First-principles data

At the DFT-r2SCAN level, K2LiNaS2 (space group P-4m2) shows a formation energy of -1.34 eV/atom.

According to r2SCAN+rVV10, K2Ag2ThTe4 (space group C2/m) has an elastic constant (C46) of 1.8 GPa.

According to DFT-r2SCAN, Ru-99 Mossbauer data on Ga3NbRu4 (space group Pmmm) has a mean isomer shift against Ru metal of -0.47 mm/s.

At the r2SCAN+rVV10 level, Im-3m Ta(100) on I4/mmm Ba2HfS4(001) (remark: this method failed a lab check: work of separation) shows a work of separation of 1.34 J/m².

According to DFT-r2SCAN, Au2Ni2Y5 (space group Cmce) has a formation energy of -0.56 eV/atom.

According to DFT-r2SCAN, AgAl2CrIr2Ti2 (space group P-4m2) has an interband ε2 (0.5 eV) of 36, an interband ε2 (0.75 eV) of 27, an interband ε2 (1 eV) of 22, an interband ε2 (1.25 eV) of 20, an interband ε2 (1.5 eV) of 20 and an interband ε2 (2 eV) of 23.

According to r2SCAN+rVV10, C10H7FN2O2 (space group P2_1) has an energy above hull of 236 meV/atom, a cohesive energy of 5.29 eV/atom and a density of 1.61 g/cm³.

According to DFT-r2SCAN, Rh4RuSc5 (space group P4/mmm) has an electrons per atom (filled shells, Sc 3d) of 1.8, a band centre from the Fermi level (filled shells, Sc 3d) of -2.37 eV, an electrons per atom (filled shells, Ru 4d) of 7.6, a band centre from the Fermi level (filled shells, Ru 4d) of -1.88 eV, an electrons per atom (filled shells, Rh 4d) of 8.4 and a band centre from the Fermi level (filled shells, Rh 4d) of -2.71 eV.

According to DFT-r2SCAN, Mg15Si (space group P-6m2) has a colour CIELAB (L*) of 95, a colour CIELAB (a*) of 0.00, a colour CIELAB (b*) of 0.00 and a colour CIELAB (C*) of 0.00.

According to DFT-r2SCAN, Ga2Si2Sr (space group I4/mmm) has an absorption of a small sphere in water (400 to 700 nm) of 10 μm²/μm³ and an absorption of a small sphere in water (700 to 1350 nm) of 3.7 μm²/μm³.

Measurements on MgGeP2 (sphalerite, F-43m) find a band gap of 2.0 eV. According to vdW-DF-C09, MgGeP2 (space group I-42d) has a theoretical band gap of 1.43 eV.

At the DFT-r2SCAN level, La2I3Cl3 (space group P-6) shows a lattice thermal conductivity in its best direction at 300 K by the Boltzmann equation in r2SCAN of 1.27 W/(m K).

At the r2SCAN+U+rVV10 level, Al2Br8Ti (space group Pnnm) shows a nearest neighbours (Al–Br) of 2.26 Å and a nearest neighbours (Ti–Br) of 2.71 Å.

At the DFT-r2SCAN level, Ca2Cu4Si3Zn (space group P-4m2) shows a colour CIELAB (L*) of 79, a colour CIELAB (a*) of 5, a colour CIELAB (b*) of 5 and a colour CIELAB (C*) of 7.

At the DFT-r2SCAN level, the (100) GaMn5Se8 surface (space group F-43m) (Ga-terminated, with Mn2Se2 beneath) shows a work function of 5.25 eV.

At the DFT-r2SCAN level, La2O9W2 (space group Pbcn) shows a density of 7.18 g/cm³, an energy above competing phases of 106 meV/atom and a cohesive energy of 6.73 eV/atom.